* YNbGe (space group I4/mmm): DFT (r2SCAN) ω<sub>p</sub> 3.47 eV, v<sub>F</sub>,rms 4.01 ×10⁵ m/s, figure of merit ρ<sub>0λ</sub> 17.9 ×10⁻¹⁶ Ω m², minimum plasma frequency 1.81 eV, plasma frequency along the direction where it is highest 4.06 eV, ρλ along the most favorable axis 13.5 ×10⁻¹⁶ Ω m²
* rhodarsenide (Rh<sub>2</sub>As), gap: HSE06, wavelength: 193, period: 100, width: 30, height: 150: Meep, on PBEsol wire grid polarizer contrast ratio at 193 nm 26.5 dB, wire-grid polarizer transmittance at 193 nm 29 %
* α-tantalum hemicarbide: DFT (r2SCAN) net magnetization 0.0 Bohr magnetons per atom
* Ag<sub>2</sub>Al<sub>6</sub>As<sub>3</sub>PTe<sub>4</sub> (space group No. 42): PET-OMat-S (machine-learned potential) shear sound speed (polycrystalline) 2.177 km/s, Θ<sub>D</sub> (elastic) 242.6 K
* Tb<sub>5</sub>SiSe<sub>4</sub> (space group No. 87): DFT (r2SCAN) average volume per atom 24 Å³/atom
* La<sub>3</sub>Mg<sub>3</sub>AuTl<sub>2</sub> (space group No. 189): DFT (r2SCAN) colour parameter L* 81, a* (CIELAB colour) 0.00, b* 4, C* (CIELAB color) 4
* PbSe (lead(II) selenide) (space group No. 63), (001) slab, terminated by PbSe over PbSe, from the bulk band edges: hybrid DFT (HSE06) surface electron affinity (EA) 3.7 eV; vs expt.: PbSe (Fm-3m): surface electron affinity = 4.2 eV
* Mn<sub>5</sub>Te<sub>4</sub> (space group No. 87): MACE-MPA-0 (machine-learned potential) K<sub>0</sub> 31 GPa
* C<sub>6</sub>H<sub>5</sub>N<sub>2</sub>Cl (space group No. 2): r²SCAN+rVV10 45 component of the elastic stiffness tensor in Voigt notation 1.5 GPa, 46 component of the elastic stiffness tensor in Voigt notation -1.4 GPa, 56 component of the elastic stiffness tensor in Voigt notation 0.0 GPa
* GaN (gallium(III) nitride), defect pair of a Sn atom occupying a Ga lattice site and the F interstitial: hybrid DFT (HSE06) (+/0) level relative to the valence band maximum 0.19 eV, (+/0) level's depth below the conduction band minimum 3.01 eV
* ordered Hg<sub>0.5</sub>Cd<sub>0.5</sub>Te (space group No. 156): r²SCAN+rVV10 mean Bader effective charge Q<sub>B</sub> of Hg 0.19 e, mean Bader effective charge Q<sub>B</sub> of Cd 0.60 e, mean Bader effective charge Q<sub>B</sub> of Te -0.39 e
* α′-gallium sesquisulfide (space group No. 9): DFT (r2SCAN) per cent change in a-axis length for a unit-cell volume change of 1 per cent 0.44, percentage b-axis strain at 1% volumetric strain 0.37, Δc/c (%) per 1% ΔV/V 0.20
* C<sub>4</sub>H<sub>16</sub>I<sub>4</sub>N<sub>2</sub>O<sub>2</sub>Pb (space group No. 14): r²SCAN+rVV10 number of electrons in occupied 5p states per I atom 5.5, centre of gravity of the occupied I 5p states with respect to the top of the valence band -1.38 eV
* K₂LaPrO₄ (space group P2/m, no. 10): DFT (r2SCAN) density-of-states mass of conduction electrons 1.0 mₑ, N<sub>c</sub> at room temperature 2.6e+19 cm^-3, E<sub>CB2</sub> − E<sub>CB1</sub> 0.07 eV, hole eff. mass 1.8 mₑ, valence-band density-of-states effective mass 2.0 mₑ, N<sub>v</sub> at room temperature 7.3e+19 cm^-3
* K<sub>4</sub>AgCu<sub>3</sub>F<sub>12</sub> (space group No. 139): r²SCAN+U distance to the convex hull 13 meV per atom, mass density 4.06 g/cm^3
* Hf<sub>3</sub>TaCN<sub>3</sub> (space group No. 221): OFR2 average volume per atom 11 Å³/atom
* Au2InBi3 (space group P4/mmm): DFT (PBEsol) E<sub>form</sub> 0.1 eV atom⁻¹
* (10-11) hexagonal lanthanum(III) oxide surface, 8.9 Å slab: DFT (PBEsol) E<sub>vac</sub> − E<sub>VBM</sub> 2.4 eV
* Nb2V2GeSi (space group P4mm): DFT (LDA) E<sub>form</sub> -0.6 eV atom⁻¹
* Mg<sub>3</sub>Mn<sub>2</sub>HgSe<sub>6</sub> (space group No. 156): MACE-MPA-0 (machine-learned potential) (remark: not the ground state) K<sub>0</sub> 44 GPa
* Mg2RuIn (space group Immm): DFT (r2SCAN) absorptive part of the interband relative permittivity at 0.5 eV 32, absorptive part of the interband relative permittivity at 0.75 eV 36, absorptive part of the interband relative permittivity at 1 eV 27, absorptive part of the interband relative permittivity at 1.25 eV 19, absorptive part of the interband relative permittivity at 1.5 eV 14, absorptive part of the interband relative permittivity at 2 eV 11
* ZrF<sub>4</sub> (zirconium fluoride) (space group No. 14), Nb atom occupying a Zr lattice site: r²SCAN with HSE06 band edges (+/0) level relative to the valence band maximum 5.14 eV, (0/−) level relative to the valence band maximum 7.51 eV
* CaZnGe<sub>2</sub>O<sub>6</sub> (space group No. 148): MACE-MPA-0 (machine-learned potential) G<sub>Hill</sub> 51.23 GPa, E<sub>Hill</sub> 132.2 GPa, elastic stiffness c11 252.3 GPa, elastic stiffness c12 101.3 GPa, elastic stiffness c13 27.58 GPa, elastic stiffness c33 171.0 GPa
* (001) Fe<sub>10</sub>O<sub>11</sub> surface (space group No. 2), terminated by O over Fe, O, Fe, O, Fe and O, from the bulk band edges: r²SCAN+U E<sub>vac</sub> − E<sub>VBM</sub> 4.4 eV